Task: estimate the r2SCAN meta-GGA result for ZrIrGe in Pnma.
Answer: zirconium 4d occupation number per atom 3.1, normalized first moment of the occupied Zr 4d projected density of states about EF -2.66 eV, iridium 5d occupation number per atom 8.0, normalized first moment of the occupied Ir 5d projected density of states about EF -3.33 eV, germanium 4s occupation number per atom 1.3 and normalized first moment of the occupied Ge 4s projected density of states about EF -9.95 eV

Q: What does r2SCAN meta-GGA give for MgCu4Ga in F-43m?
A: The copper 3d occupation number per atom is 9.8, the normalized first moment of the occupied Cu 3d projected density of states about EF is -3.08 eV, the gallium 4s occupation number per atom is 1.5, the normalized first moment of the occupied Ga 4s projected density of states about EF is -6.26 eV, the gallium 4p occupation number per atom is 3.0 and the normalized first moment of the occupied Ga 4p projected density of states about EF is -3.28 eV.

Q: What does r2SCAN meta-GGA give for BaLaPd2Sn4 in Amm2, #38?
A: The barium 5p occupation number per atom is 6.0, the normalized first moment of the occupied Ba 5p projected density of states about EF is -13.51 eV, the lanthanum 5d occupation number per atom is 2.0, the normalized first moment of the occupied La 5d projected density of states about EF is -2.01 eV, the lanthanum 4f occupation number per atom is 0.1 and the normalized first moment of the occupied La 4f projected density of states about EF is -1.41 eV.

Task: estimate the r2SCAN meta-GGA result for LaPdPt in Imma, #74.
Answer: lanthanum 5d occupation number per atom 2.1, normalized first moment of the occupied La 5d projected density of states about EF -3.12 eV, lanthanum 4f occupation number per atom 0.2, normalized first moment of the occupied La 4f projected density of states about EF -2.52 eV, palladium 4d occupation number per atom 9.2 and normalized first moment of the occupied Pd 4d projected density of states about EF -3.27 eV

Q: What does r²SCAN+rVV10 give for AgSnSbSe3 in P21/m?
A: The silver 4d occupation number per atom is 9.8, the band center ε_4d − E_VBM of occupied Ag states is -4.20 eV, the tin 5s occupation number per atom is 1.9, the band center ε_5s − E_VBM of occupied Sn states is -5.94 eV, the tin 5p occupation number per atom is 1.7 and the antimony 5s occupation number per atom is 1.9.

Q: What does r2SCAN meta-GGA give for Ag6Al5 in P1, #1?
A: The silver 4d occupation number per atom is 9.8, the normalized first moment of the occupied Ag 4d projected density of states about EF is -5.77 eV, the aluminum 3p occupation number per atom is 2.5 and the normalized first moment of the occupied Al 3p projected density of states about EF is -4.11 eV.

Task: estimate the r2SCAN meta-GGA result for Mg3InSn2 in C2/c, #15.
Answer: tin 5p occupation number per atom 3.4 and normalized first moment of the occupied Sn 5p projected density of states about EF -2.69 eV

Task: estimate the r²SCAN+rVV10 result for ordered WTe0.5Se1.5 in P-6m2, #187.
Answer: selenium 4p occupation number per atom 4.3 and band center ε_4p − E_VBM of occupied Se states -4.00 eV